Calculated properties

YB (101) surface in #62, terminated by 2 Y, with Y beneath | r2SCAN meta-GGA | surface energy 1.15 J/m²
La₂Cu₂I in #187 | r2SCAN+rVV10 | energy above hull 0.0 meV/atom | cohesive energy 4.31 eV/atom | density 6.52 g/cm³ | formation energy with spin-orbit coupling -0.671 eV/atom
AgBi₂ScS₅ in #36 | r2SCAN meta-GGA | mean Bader charge (Ag) 0.41 e | mean Bader charge (Bi) 1.36 e | mean Bader charge (Sc) 1.86 e | mean Bader charge (S) -1.00 e
Pm-3m RuAl(100) on F-43m CdTe(100) | r2SCAN+rVV10 with HSE06 band edges (remark: this method failed a lab check: a barrier's change between two metals on one substrate) | electron barrier -0.10 eV | hole barrier 1.39 eV